DFT results

compound; space group; theory; electron band mass [m₀]
AcCeCs2Se4; P2/m; r²SCAN+rVV10; 24.00
calcium zirconium oxide (CaZrO3); R-3c; LAK; 0.72
Zn2Ag3F7; I4/mmm; r2SCAN; 0.44
In2CuS3Cl; R-3m; r2SCAN; 0.24
In7NP6; I-4m2; HLE17; 0.06
InKCs2Br4; P2/m; LDA; 0.57
C13H10BrNO; P21; r²SCAN+rVV10; 4.40
AmK6O6; R-3; r2SCAN; 29.00
C18H14O3; P-1; r²SCAN+rVV10; 2.70
Cu2GaScO4; P-3m1; PBEsol; 0.47
CoCaLiH6; F-43m; TASK; 0.69
SiBPN4; R3; r2SCAN; 1.80